Calculated properties

According to DFT-PBEsol, Ag3GaSr4 in Pmm2 has a unit-cell volume of 241.1 Å³ and a number of formula units Z of 1.

At the PET-OMAD-S (machine-learned potential) level, In3Al3NSb5 in Pm shows a unit cell volume of 327.8 Å³ and a number of formula units Z of 1.

According to DFT (r2SCAN), BNi4Sc in P6/mmm has a unit cell volume (Z = 2) of 137.2 Å³.

At the DFT-PBE level, IrMoO5 in Amm2 shows a unit cell volume (14 atoms) of 185.3 Å³.

At the PET-OMAD-S (machine-learned potential) level, Al7As3Bi4 in R3m shows a cell volume V (hexagonal axes) of 1167 Å³ and a number of formula units Z of 3.

At the DFT (r2SCAN) level, Li4CoFeS4 in Pm shows a conventional cell volume (Z = 1) of 174.5 Å³.

At the DFT (r2SCAN) level, LaZnIn2 in P4/mmm shows a cell volume (4 atoms) of 101.1 Å³ and a volume per atom of 25.29 Å³.

According to DFT (r2SCAN), CaLaPd2As2 in P-3m1 has a unit cell volume (6 atoms) of 131.3 Å³.

At the DFT-PBE level, Cu3S4 in P-4 shows a cell volume (7 atoms) of 131.8 Å³.

At the hybrid DFT (HSE06) level, Rb2InH5 in I4mm shows a volume of the unit cell (Z = 2) of 333.2 Å³ and a volume per atom of 20.82 Å³.

According to MACE-MPA-0 (machine-learned potential), As2In4PSb in Pmm2 has a unit cell volume of 242.2 Å³ and a number of formula units Z of 1.

According to r²SCAN+rVV10, LaO9Sb5 in Cm has a unit cell volume of 484.5 Å³, a number of atoms in the cell of 30 and a volume per atom of 16.15 Å³.